formula & symmetry & theory & remark & result \\
\hline
BaSbO2Cl & Cmcm, #63 & r²SCAN+rVV10 & - & total spin moment 0.00 μB per formula unit \\
TcPt3B & P-3m1 & DFT (r2SCAN) & - & net moment 0.00 μB/formula unit \\
tetragonal Gd2Mo3O12 & - & DFT (r2SCAN) & the magnetic order is undecided & total magnetic moment 0.00 μB per formula unit \\
MnCo2Sn & Fm-3m & WC & - & total magnetic moment 5.03 μB/formula unit \\
AgPu2O8 & C2/m, #12 & DFT (r2SCAN) & - & total spin moment 0.00 μB per formula unit \\
Ba12Zn11Zr2SnS28 & P1, #1 & HSEsol & - & total magnetic moment per formula unit 0.00 μB \\
Ca3Ga2As2S2 & R-3m, #166 & r²SCANh & - & total magnetic moment per formula unit 0.00 Bohr magnetons \\
Cs2LiAlF6 & P4/mmm, #123 & DFT (r2SCAN) & - & total spin moment per formula unit 0.00 μB \\